Simulation summary

When SnSi$_9$ (space group #160) is calculated with GFN1-xTB (tight binding), the unit cell volume (hexagonal axes) is 684.6 Å³ and the number of atoms in the cell is 30.
We ran r²SCAN on Ni$_2$RuGe$_4$ (space group #166) and found that its cell volume V (hexagonal axes) is 313.5 Å³, its number of atoms in the cell is 21 and its volume per atom is 14.93 Å³.
When PtCo$_4$Nb (space group #216) is calculated with MACE-MPA-0 (machine-learned potential), the unit cell volume is 302.0 Å³, the number of formula units Z is 4 and the volume per atom is 12.58 Å³.
We ran rev-vdW-DF2 on Bi$_2$SrO$_4$ (space group #166) and found that its cell volume V (hexagonal axes, 21 atoms) is 409.9 Å³ and its volume per atom is 19.52 Å³.